Simulation summary

At the r²SCAN level, hexagonal LaYPd4Ge2 in P-6m2, hexagonal shows an energy above the hull (EAH) of 98 meV per atom, a cohesive energy per atom of 4.86 eV/atom, a DOS(E_F) of 0.58 per eV per atom, a Sommerfeld parameter γ from the bare DOS at E_F of 10.96 mJ/(mol K²) and a ρ_calc of 8.48 g/cm^3. At the r2SCAN+rVV10 level, Cs3Y2ZrTe6 in C2/m shows an energy above the hull (EAH) of 40 meV per atom, a cohesive energy per atom of 4.15 eV/atom, a DOS(E_F) of 0.12 per eV per atom, a Sommerfeld parameter γ from the bare DOS at E_F of 3.4 mJ/(mol K²), a ρ_calc of 5.27 g/cm^3 and a ΔE_f with SOC of -1.475 eV/atom. According to r²SCAN, orthorhombic Ti6VRh5 in Immm, orthorhombic has an energy above the hull (EAH) of 0.0 meV per atom, a cohesive energy per atom of 5.73 eV/atom, a DOS(E_F) of 0.65 per eV per atom, a Sommerfeld parameter γ from the bare DOS at E_F of 18.4 mJ/(mol K²) and a ρ_calc of 8.07 g/cm^3. According to r²SCAN, orthorhombic Cu3Ag in Pmmn, orthorhombic has an energy above the hull (EAH) of 88 meV per atom, a cohesive energy per atom of 3.55 eV/atom, a DOS(E_F) of 0.28 per eV per atom, a Sommerfeld parameter γ from the bare DOS at E_F of 2.60 mJ/(mol K²) and a ρ_calc of 9.56 g/cm^3. According to r²SCAN, NaIrAs in P4/nmm has an energy above the hull (EAH) of 20 meV per atom, a cohesive energy per atom of 4.12 eV/atom, a DOS(E_F) of 0.64 per eV per atom, a Sommerfeld parameter γ from the bare DOS at E_F of 4.53 mJ/(mol K²), a ρ_calc of 8.41 g/cm^3 and a ΔE_f with SOC of -0.417 eV/atom. At the r²SCAN level, cubic CaYCuAg in F-43m, cubic shows an energy above the hull (EAH) of 100 meV per atom, a cohesive energy per atom of 3.42 eV/atom, a DOS(E_F) of 0.76 per eV per atom, a Sommerfeld parameter γ from the bare DOS at E_F of 7.16 mJ/(mol K²) and a ρ_calc of 5.51 g/cm^3. According to r²SCAN, tetragonal Sc2NiZnC in P4/mmm, tetragonal has an energy above the hull (EAH) of 110 meV per atom, a cohesive energy per atom of 4.79 eV/atom, a DOS(E_F) of 0.57 per eV per atom, a Sommerfeld parameter γ from the bare DOS at E_F of 6.75 mJ/(mol K²) and a ρ_calc of 4.97 g/cm^3. According to r²SCAN, monoclinic Sc2Zn3In3 in Pm, monoclinic has an energy above the hull (EAH) of 76 meV per atom, a cohesive energy per atom of 2.77 eV/atom, a DOS(E_F) of 0.33 per eV per atom, a Sommerfeld parameter γ from the bare DOS at E_F of 6.24 mJ/(mol K²) and a ρ_calc of 6.75 g/cm^3. At the r²SCAN level, YMg16Al12 in R3m shows an energy above the hull (EAH) of 12 meV per atom, a cohesive energy per atom of 2.64 eV/atom, a DOS(E_F) of 0.29 per eV per atom, a Sommerfeld parameter γ from the bare DOS at E_F of 19.4 mJ/(mol K²) and a ρ_calc of 2.30 g/cm^3. According to r²SCAN, Dy3Rh4Ge13 in Pm-3n has an energy above the hull (EAH) of 73 meV per atom, a DOS(E_F) of 0.27 per eV per atom, a Sommerfeld parameter γ from the bare DOS at E_F of 12.8 mJ/(mol K²) and a ρ_calc of 8.53 g/cm^3. According to r²SCAN, rhombohedral Sc8C3N in R-3m, rhombohedral has an energy above the hull (EAH) of 0.0 meV per atom, a cohesive energy per atom of 5.79 eV/atom, a DOS(E_F) of 0.41 per eV per atom, a Sommerfeld parameter γ from the bare DOS at E_F of 11.6 mJ/(mol K²) and a ρ_calc of 3.30 g/cm^3. At the r²SCAN level, orthorhombic Cu5AgZn2 in Amm2, orthorhombic shows an energy above the hull (EAH) of 54 meV per atom, a cohesive energy per atom of 3.18 eV/atom, a DOS(E_F) of 0.25 per eV per atom, a Sommerfeld parameter γ from the bare DOS at E_F of 4.64 mJ/(mol K²) and a ρ_calc of 9.10 g/cm^3. At the r²SCAN level, orthorhombic Ca2Ni2Al in Immm, orthorhombic shows an energy above the hull (EAH) of 40 meV per atom, a cohesive energy per atom of 3.69 eV/atom, a DOS(E_F) of 0.45 per eV per atom, a Sommerfeld parameter γ from the bare DOS at E_F of 5.30 mJ/(mol K²) and a ρ_calc of 3.79 g/cm^3. According to r²SCAN, monoclinic Ba3Sr4Ca2 in C2/m, monoclinic has an energy above the hull (EAH) of 16 meV per atom, a cohesive energy per atom of 1.94 eV/atom, a DOS(E_F) of 0.85 per eV per atom, a Sommerfeld parameter γ from the bare DOS at E_F of 18.09 mJ/(mol K²) and a ρ_calc of 2.75 g/cm^3. At the r²SCAN level, orthorhombic TiRuSb in Pnma, orthorhombic shows an energy above the hull (EAH) of 179 meV per atom, a cohesive energy per atom of 4.96 eV/atom, a DOS(E_F) of 0.66 per eV per atom, a Sommerfeld parameter γ from the bare DOS at E_F of 4.65 mJ/(mol K²), a ρ_calc of 8.45 g/cm^3 and a ΔE_f with SOC of -0.446 eV/atom. At the r²SCAN level, ScPd2 in Pnma shows an energy above the hull (EAH) of 1 meV per atom, a cohesive energy per atom of 4.98 eV/atom, a DOS(E_F) of 0.41 per eV per atom, a Sommerfeld parameter γ from the bare DOS at E_F of 2.91 mJ/(mol K²) and a ρ_calc of 8.72 g/cm^3. According to r²SCAN, hexagonal ScCo6Si6 in P6/mmm, hexagonal has an energy above the hull (EAH) of 101 meV per atom, a cohesive energy per atom of 5.12 eV/atom, a DOS(E_F) of 0.29 per eV per atom, a Sommerfeld parameter γ from the bare DOS at E_F of 8.7 mJ/(mol K²) and a ρ_calc of 6.20 g/cm^3. According to r2SCAN+rVV10, tetragonal BaRhGe in P4/nmm, tetragonal has an energy above the hull (EAH) of 0.0 meV per atom, a cohesive energy per atom of 4.80 eV/atom, a DOS(E_F) of 0.43 per eV per atom, a Sommerfeld parameter γ from the bare DOS at E_F of 3.06 mJ/(mol K²) and a ρ_calc of 6.14 g/cm^3. At the r²SCAN level, tetragonal ordered Y4Sn2.5Ge0.5 in I-4, tetragonal shows an energy above the hull (EAH) of 11 meV per atom, a cohesive energy per atom of 4.69 eV/atom, a DOS(E_F) of 0.10 per eV per atom, a Sommerfeld parameter γ from the bare DOS at E_F of 1.61 mJ/(mol K²), a ρ_calc of 5.82 g/cm^3 and a ΔE_f with SOC of -0.899 eV/atom. According to r²SCAN, monoclinic Cu2InSe2S in Cc, monoclinic has an energy above the hull (EAH) of 2 meV per atom, a cohesive energy per atom of 3.51 eV/atom, a DOS(E_F) of 0.49 per eV per atom, a Sommerfeld parameter γ from the bare DOS at E_F of 6.90 mJ/(mol K²) and a ρ_calc of 5.47 g/cm^3. At the r²SCAN level, rhombohedral Mn4Cr3Se8 in R-3m, rhombohedral shows an energy above the hull (EAH) of 76 meV per atom, a cohesive energy per atom of 3.72 eV/atom, a DOS(E_F) of 0.32 per eV per atom, a Sommerfeld parameter γ from the bare DOS at E_F of 11.2 mJ/(mol K²) and a ρ_calc of 5.25 g/cm^3. According to r²SCAN, tetragonal TiTa3Mn2 in P4/mmm, tetragonal has an energy above the hull (EAH) of 39 meV per atom, a cohesive energy per atom of 5.89 eV/atom, a DOS(E_F) of 0.58 per eV per atom, a Sommerfeld parameter γ from the bare DOS at E_F of 8.28 mJ/(mol K²), a ρ_calc of 12.76 g/cm^3 and a ΔE_f with SOC of -0.062 eV/atom. At the r²SCAN level, orthorhombic BaPdCuAl5 in Imm2, orthorhombic shows an energy above the hull (EAH) of 0.0 meV per atom, a cohesive energy per atom of 3.97 eV/atom, a DOS(E_F) of 0.29 per eV per atom, a Sommerfeld parameter γ from the bare DOS at E_F of 5.36 mJ/(mol K²) and a ρ_calc of 4.76 g/cm^3. At the r²SCAN level, tetragonal La4Ag3Zn in P4/mmm, tetragonal shows an energy above the hull (EAH) of 5 meV per atom, a cohesive energy per atom of 3.50 eV/atom, a DOS(E_F) of 0.85 per eV per atom, a Sommerfeld parameter γ from the bare DOS at E_F of 16.08 mJ/(mol K²) and a ρ_calc of 7.15 g/cm^3. At the r²SCAN level, trigonal Fe2Ga3 in P-3m1, trigonal shows an energy above the hull (EAH) of 9 meV per atom, a cohesive energy per atom of 3.67 eV/atom, a DOS(E_F) of 0.30 per eV per atom, a Sommerfeld parameter γ from the bare DOS at E_F of 3.60 mJ/(mol K²) and a ρ_calc of 7.24 g/cm^3. At the r²SCAN level, tetragonal Nb5Mo4Fe in P4/mmm, tetragonal shows an energy above the hull (EAH) of 33 meV per atom, a cohesive energy per atom of 6.01 eV/atom, a DOS(E_F) of 0.66 per eV per atom, a Sommerfeld parameter γ from the bare DOS at E_F of 15.5 mJ/(mol K²) and a ρ_calc of 9.19 g/cm^3. At the r2SCAN+rVV10 level, monoclinic La6PtSe3S2 in C2/m, monoclinic shows an energy above the hull (EAH) of 19 meV per atom, a cohesive energy per atom of 5.96 eV/atom, a DOS(E_F) of 0.50 per eV per atom, a Sommerfeld parameter γ from the bare DOS at E_F of 14.0 mJ/(mol K²), a ρ_calc of 6.76 g/cm^3 and a ΔE_f with SOC of -2.145 eV/atom. At the r²SCAN level, hexagonal Y3PtGa3Sn2 in P-62m, hexagonal shows an energy above the hull (EAH) of 87 meV per atom, a cohesive energy per atom of 4.48 eV/atom, a DOS(E_F) of 0.42 per eV per atom, a Sommerfeld parameter γ from the bare DOS at E_F of 8.91 mJ/(mol K²), a ρ_calc of 7.56 g/cm^3 and a ΔE_f with SOC of -0.797 eV/atom. According to r²SCAN, monoclinic Zr2Nb4Au3C3 in C2/c, monoclinic has an energy above the hull (EAH) of 62 meV per atom, a cohesive energy per atom of 6.46 eV/atom, a DOS(E_F) of 0.57 per eV per atom, a Sommerfeld parameter γ from the bare DOS at E_F of 16.1 mJ/(mol K²), a ρ_calc of 10.5 g/cm^3 and a ΔE_f with SOC of -0.627 eV/atom. At the r²SCAN level, rhombohedral Sc4Ir3Pt in R-3m, rhombohedral shows an energy above the hull (EAH) of 29 meV per atom, a cohesive energy per atom of 6.54 eV/atom, a DOS(E_F) of 0.53 per eV per atom, a Sommerfeld parameter γ from the bare DOS at E_F of 10.00 mJ/(mol K²), a ρ_calc of 11.71 g/cm^3 and a ΔE_f with SOC of -1.121 eV/atom. According to r²SCAN, ScZr2Nb in P4/mmm has an energy above the hull (EAH) of 110 meV per atom, a cohesive energy per atom of 5.36 eV/atom, a DOS(E_F) of 1.03 per eV per atom, a Sommerfeld parameter γ from the bare DOS at E_F of 9.76 mJ/(mol K²) and a ρ_calc of 5.99 g/cm^3. At the r²SCAN level, tetragonal CeInOSe2 in P4/nmm, tetragonal shows an energy above the hull (EAH) of 0.0 meV per atom, a cohesive energy per atom of 4.88 eV/atom, a DOS(E_F) of 0.62 per eV per atom, a Sommerfeld parameter γ from the bare DOS at E_F of 7.30 mJ/(mol K²) and a ρ_calc of 6.47 g/cm^3.